Computed values

- tetragonal AuNiP (space group P4/nmm, tetragonal): RPA@r2SCAN (remark: doubtful: it includes the strain energy of another functional's geometry) E_f 0.0 eV/atom